Crystal & Space group & Method & Cell volume V [Å³] & Number of atoms in the cell & Volume per atom [Å³] \\
\hline
Ta$_{2}$W$_{3}$Nb & Cmm2 & PBEsol & 198.6 & 12 & 16.55 \\